First-principles data

| Compound | Symmetry | Method | Remark | Electron effective mass m* [m_0] |
|---|---|---|---|---|
| Cd₆PbS₂Te₈Zn₃ | P1, no. 1 | r2SCAN | - | 0.15 |
| F₅GaRb₂ | P4/mmm, no. 123 | r2SCAN | - | 0.58 |
| O₂PbS₂SrZn₂ | P3m1, no. 156 | rev-vdW-DF2 | - | 0.28 |
| Sc3GaO6 | Ia-3 | r2SCAN+rVV10 | - | 0.49 |
| Ge₂O₄Sn | C2/m, no. 12 | r2SCAN | - | 0.46 |
| CsNa2H3 | Immm | TPSS | - | 0.52 |
| ordered Ta₀.₅Nb₁.₅P₃O₁₂ | R3, no. 146 | r2SCAN | - | 16.00 |
| H₆Na₄Os | R3̄c, no. 167 | r2SCAN | - | 0.68 |
| Cl₈Hg₂MnNa | P1̄, no. 2 | r2SCAN+U+rVV10 | - | 3.40 |
| YAl2Ga2N5 | R3m | PBEsol | - | 0.23 |
| Li₃O₈P₂W | C2/m, no. 12 | r2SCAN+U | - | 3.20 |
| NbO₈Sb₃ | Pc, no. 7 | r2SCAN | - | 0.68 |
| EuNi₂O₈V₂ | R3̄, no. 148 | r2SCAN+U | - | 6.20 |
| AgGaSe₄Si | I4̄, no. 82 | r2SCAN+rVV10 | - | 0.24 |
| Cl₆NpTl₂ | P2₁/c, no. 14 | r2SCAN+rVV10 | - | 13.00 |
| Be2SnSiAs4 | I-4 | r2SCAN | - | 0.34 |
| AcIO₅ | C2/c, no. 15 | r2SCAN | - | 0.57 |
| NbRhS₄ | Pmn2₁, no. 31 | r2SCAN+rVV10 | - | 1.40 |
| C₁₆H₁₄ClNO₄ | P1̄, no. 2 | r2SCAN+rVV10 | - | 7.70 |
| Cr₂O₃ (chromium sesquioxide) | R3̄, no. 148 | r2SCAN+U | - | 2.80 |
| C₉H₁₆O₄ | C2/c, no. 15 | r2SCAN+rVV10 | - | 7.50 |
| YAgCdCl6 | P-31c | r2SCAN+rVV10 | - | 0.45 |
| Ba₅Bi₂O₂ | P4/mmm, no. 123 | HISS+SOC | doubtful: the gap is so narrow that the bands may be inverted | 0.15 |
| AsO₄Ta | C2/m, no. 12 | r2SCAN+rVV10 | - | 2.50 |
| GeNTe | Cm, no. 8 | r2SCAN+rVV10 | - | 0.39 |
| C₂₄H₁₈Cu₂I₂N₄O₃ | C2, no. 5 | r2SCAN+rVV10 | - | 7.60 |
| Zn2VO4 | C2/m | r2SCAN+U | - | 3.70 |
| Li₅P₃Si | Cc, no. 9 | r2SCAN | - | 1.40 |
| S₃Se₃TiZr₂ | R3, no. 146 | vdW-DF3-opt2 | doubtful: the gap is so narrow that the bands may be inverted | 0.60 |
| Cl₆CuHgTl₂ | C2/m, no. 12 | r2SCAN+rVV10 | - | 4.40 |
| Br₆Cs₅Na | C2/m, no. 12 | r2SCAN+rVV10 | - | 0.40 |
| Br₆GaHfLi | P3̄1c, no. 163 | r2SCAN+rVV10 | - | 0.96 |